Formula	Symmetry	Case	Method	Remark	Result
triclinic CsSbH2Cl8	P-1	V(H), chemical potential limit: equilibrium with host decomposition phases	r2SCAN+rVV10 with HSE06 band edges	-	formation energy with the Fermi level at midgap 1.47 eV
tetragonal AlCuCoRu	P4mm	-	PET-OMat-S (machine-learned potential)	-	volume 12.4 Å³ per atom
tetragonal GaMg2CuSe4	I-42m	-	r²SCAN	signs depend on the cell's orientation	clamped-ion electro-optic coefficient r63 0.45 pm/V; clamped-ion electro-optic coefficient r41 0.49 pm/V
tetragonal NaCsTe	P4/nmm	-	r2SCAN+rVV10	-	convex hull distance ΔE_hull 0.0 meV per atom; cohesive energy 2.71 eV per atom; density 3.97 g/cc; heat of formation with spin-orbit effects included -1.237 eV per atom
orthorhombic GaFeV2	Ama2	-	r²SCAN	-	lattice constant a 4.574 Å; lattice parameter b 6.602 Å; c lattice constant 6.540 Å
junction between ZnSe and GaAs0.875P0.125, pseudomorphic on GaAs0.875P0.125(110)	-	-	HSE06 with spin–orbit coupling	-	band offset VBM(ZnSe) − VBM(GaAs0.875P0.125) -0.874 eV; theoretical Eg(ZnSe) 2.330 eV; theoretical Eg(GaAs0.875P0.125) 1.467 eV
Cs4Rb3KH8	R-3m	-	r2SCAN+rVV10	-	electron mass m* in the basal (ab) plane 0.48 m₀; electron effective mass along c 0.61 m₀
triclinic C6H11N15O6	P-1	-	r2SCAN+rVV10	-	convex hull distance ΔE_hull 493 meV per atom; cohesive energy 4.28 eV per atom; density 1.79 g/cc
monoclinic Sc2Te3	P21/m	-	r2SCAN with spin–orbit coupling	The undoped crystal's own electrons and holes change the coefficient by 10 μV/K or more up to 10¹⁸ per cm³ at 300 K, up to 10¹⁹ at 600 K and up to 10²⁰ at 900 K, and the second set's often at heavier doping and lower temperature too. Those values hang on the gap, and on giving electrons and holes the same relaxation time. r2SCAN usually makes a gap too narrow. HSE06 gives these bands a gap of 0.56 eV	undoped electrical conductivity over relaxation time at 300 K 0.032 ×10¹⁸ per Ω m s; undoped electrical conductivity over relaxation time at 600 K 0.78 ×10¹⁸ per Ω m s; undoped electrical conductivity over relaxation time at 900 K 2.9 ×10¹⁸ per Ω m s
orthorhombic AlWSi	Fdd2	-	r²SCAN	-	Fermi-level density of states 0.42 per eV per atom
trigonal Bi2Pd6Ca	P-3m1	-	r²SCAN	-	EFG tensor eigenvalue Vzz for Ca -1.31 ×10²¹ V/m²; ηQ(Ca) 0.00; abs(CQ) for Ca 1.29 MHz; highest NQR transition frequency for Ca 0.277 MHz; EFG tensor eigenvalue Vzz for Bi 5.89 ×10²¹ V/m²; ηQ(Bi) 0.00
SrS3	P-421m	O on S's site, site 4e at 0.18 0.68 0.47, in the growth that favours it most	r2SCAN with HSE06 band edges	further charges may be stable	defect formation energy of the +2 charge state for EF at the valence band edge 1.06 eV; defect formation energy of the +1 charge state for EF at the valence band edge 0.64 eV; defect formation energy of the 0 charge state for EF at the valence band edge 1.33 eV
Chevrel-phase Mo3Te4	-	-	r²SCAN	-	average linear thermal expansion coefficient at 100 K 7.2 10⁻⁶/K; average linear thermal expansion coefficient at 200 K 8.6 10⁻⁶/K; average linear thermal expansion coefficient at 300 K 8.9 10⁻⁶/K; average linear thermal expansion coefficient at 400 K 8.9 10⁻⁶/K; average linear thermal expansion coefficient at 500 K 8.9 10⁻⁶/K; average linear thermal expansion coefficient at 700 K 8.7 10⁻⁶/K
beta-YF3-type GdF3	-	-	r²SCAN	-	mean vibrational wavenumber of the Gd sublattice 145 1/cm; mean vibrational wavenumber of the F sublattice 290 1/cm
Ti2MoC2	C2/m	(101) surface, ending in Ti2MoC2 over Ti2MoC2	r²SCAN	-	work function Φ 4.22 eV
monoclinic AlGa2AsTe3	Cm	-	SG4	-	volume 27.7 Å³ per atom